PdPtF6 (space group R-3) by time-dependent r²SCAN => TDDFT principal electron energy-loss peak position 33.1 eV
CuMnCr4Se8 (space group F-43m) by r2SCAN meta-GGA => electric field gradient Vzz at Cu 0.00 ×10²¹ V/m², electric field gradient Vzz at Mn 0.00 ×10²¹ V/m², electric field gradient Vzz at Cr -0.61 ×10²¹ V/m², ηQ(Cr) 0.00, modulus of the chromium nuclear quadrupole coupling e²Qq/h 2.23 MHz, highest nuclear quadrupole resonance frequency of chromium 1.12 MHz
Y2CoPt3Si4 (space group P-4m2) by r2SCAN meta-GGA => size of the spin moment per cobalt atom with spin-orbit interaction included 1.26 μB
hexagonal InGaO3 (space group P63/mmc), O_i, in the growth limit that most favours this defect by r²SCAN with HSE06 band edges => formation energy ΔEf with the Fermi level at the center of the bandgap 3.51 eV